Computed values

a learned potential, quasi-harmonic to first order, on a structure that the potential relaxed and DFT didn't gives Dy$_{3}$Rh$_{2}$PdBi$_{3}$ (space group #189) a direction-averaged linear CTE at room temperature (MLIP) of 13.5 ppm/K, a thermodynamic Grüneisen parameter at room temperature computed with a machine-learned interatomic potential of 2.17, a (∂P/∂T)_V at room temperature from a machine-learned interatomic potential of 3.97 MPa/K, a MLIP-predicted coefficient of thermal expansion α$_{a}$ at room temperature of 18.2 ppm/K, an α$_{b}$ (300 K, MLIP) of 18.2 ppm/K and an α$_{c}$ (300 K, MLIP) of 4.2 ppm/K.
DD-r2SCANH predicts that NaSi$_{2}$BO$_{6}$ (space group #82) has a calculated band gap E$_{g}$ of 10.24 eV.